Within r2SCAN+rVV10, Cs2H (space group Pbcn, No. 60) is found to have a unit cell volume (12 atoms) of 568.3 Å³. Within DFT-r2SCAN, KAlSn (space group P4/nmm, No. 129) is found to have a volume of the unit cell (Z = 2) of 179.7 Å³. Within DFT-r2SCAN, Cu9O2 (space group Immm) is found to have a unit cell volume (Z = 4) of 511.7 Å³ and a volume per atom of 11.63 Å³. TaPtTe4 (space group P2/m) was studied in r2SCAN+D3(BJ), where its conventional cell volume equals 165.0 Å³ and its number of atoms in the cell equals 6. AuSn2Sb (space group C2/m) was studied in HISS, where its volume of the unit cell (8 atoms) equals 203.8 Å³. Within r2SCAN-L, Ti2VB6 (space group P6/mmm, No. 191) is found to have a conventional cell volume of 74.51 Å³ and a number of formula units Z of 1. Within r2SCAN+U+rVV10, AuCrO2 (space group R-3m, No. 166) is found to have a unit cell volume (hexagonal axes) of 143.0 Å³ and a number of formula units Z of 3. PtNi2Ga (space group P4/mmm, No. 123) was studied in PET-OMat-S (machine-learned potential), where its unit-cell volume equals 51.17 Å³, its number of atoms in the cell equals 4 and its volume per atom equals 12.79 Å³. Within SevenNet-0 (machine-learned potential), LaZn2As2 (space group P-3m1, No. 164) is found to have a volume of the unit cell of 111.4 Å³ and a number of atoms in the cell of 5. Within DFT-HSE06, MgCd2ZnSO3 (space group Pm, No. 6) is found to have a conventional cell volume of 126.5 Å³, a number of atoms in the cell of 8 and a volume per atom of 15.82 Å³. Pt2NiAl3 (space group R3m) was studied in DFT-r2SCAN, where its unit cell volume (hexagonal axes) equals 296.1 Å³, its number of formula units Z equals 3 and its volume per atom equals 16.45 Å³. Within PET-MAD-S 1.6 (machine-learned potential), orthorhombic iron diselenide is found to have a conventional cell volume (Z = 2) of 99.16 Å³. Within DFT-HSE06, MgCoMnGeO6 (space group R3, No. 146) is found to have a unit cell volume (hexagonal axes) of 290.4 Å³ and a number of formula units Z of 3. NbRu (space group P4/mmm) was studied in DFT-PBEsol, where its cell volume equals 30.98 Å³ and its number of formula units Z equals 1. Ti4In2BO (space group P-3m1, No. 164) was studied in DFT-r2SCAN, where its cell volume V equals 122.8 Å³ and its number of formula units Z equals 1. Within PET-OMat-S (machine-learned potential), Cd3MgS2Se2 (space group Cmm2, No. 35) is found to have a volume of the conventional unit cell (16 atoms) of 434.9 Å³. iron(II) sulfide (space group P4/nmm, No. 129) was studied in rev-vdW-DF2, where its cell volume V (Z = 2) equals 63.42 Å³. A15 V3Co was studied in PET-OMAD-S (machine-learned potential), where its cell volume V equals 96.56 Å³, its number of atoms in the cell equals 8 and its volume per atom equals 12.07 Å³. Zr4InC3 (space group P63/mmc, No. 194) was studied in DFT-r2SCAN, where its cell volume equals 252.2 Å³ and its number of atoms in the cell equals 16. cadmium gallium selenide (space group P1, No. 1) was studied in DFT-PBEsol, where its unit cell volume (Z = 2) equals 350.8 Å³. In5GaP3As3 (space group Cm, No. 8) was studied in PET-OMAD-S (machine-learned potential), where its unit cell volume (Z = 2) equals 620.6 Å³ and its volume per atom equals 25.86 Å³. Within PBE+D3(BJ), Cd3HgTe4 (space group P-43m, No. 215) is found to have a unit cell volume of 273.5 Å³ and a number of atoms in the cell of 8. Within DFT-r2SCAN, NaLiSi4N6 (space group P31) is found to have a conventional cell volume of 727.9 Å³ and a number of atoms in the cell of 72. Within r2SCAN+SOC, Pt3Sn2Pb (space group R32, No. 155) is found to have a unit cell volume (hexagonal axes, 36 atoms) of 750.7 Å³.